Task: estimate the DFT-r2SCAN result for Ba4Mg4AlGa3 in I4mm, tetragonal (+1.5% uniaxial strain along [110]).
Answer: theoretical electronic band gap 0.00 eV

Task: estimate the DFT-r2SCAN result for Rb3VTe4 in I-43m, cubic.
Answer: theoretical electronic band gap 0.91 eV

Task: estimate the GW (G0W0 from r2SCAN) result for MgCd4Se2Te3 in R3m.
Answer: theoretical electronic band gap 1.33 eV

Task: estimate the r2SCAN+rVV10 result for CaAcAgTe3 in P21/m, monoclinic.
Answer: theoretical electronic band gap 1.14 eV